crystal	space group	functional	result
trigonal FeMoCl6	#163	r²SCAN+U+rVV10 shifted to the HSE06 gap	long-wavelength refractive index 2.12; optical dielectric constant 4.49; 589 nm refractive index 2.04; birefringence Δn at long wavelengths 0.119; birefringence value (Δn) at λ = 589 nm 0.211; direct absorption onset at α = 1 μm⁻¹ 1.89 eV
Mg2TeSe	P-4m2	DFT-r2SCAN	r2SCAN-BTE κl ∥ a at 300 K 15.68 W m⁻¹ K⁻¹; r2SCAN lattice thermal conductivity κL in the b direction at 300 K from the phonon Boltzmann equation 15.68 W m⁻¹ K⁻¹; κph ∥ c (300 K, BTE, r2SCAN) 12.74 W m⁻¹ K⁻¹; mean free path above which phonons carry half of the heat at 300 K (Boltzmann transport, r²SCAN) 100.6 nm; mean κ_lat at 300 K with no phonon–isotope scattering (r2SCAN phonon BTE) 15.70 W m⁻¹ K⁻¹; Γ_4ph/Γ_total of heat-carrying phonons at 300 K (r2SCAN, BTE) 15.6 %